DFT results

SnGeBi4Te8 (C2/m) was studied in vdW-DF-C09, where its volume of the unit cell equals 911.1 Å³ and its number of atoms in the cell equals 28.
Within r²SCAN+rVV10, KNbS2 (P63/mmc) is found to have a volume of the unit cell of 159.4 Å³, a number of formula units Z of 2 and a volume per atom of 19.92 Å³.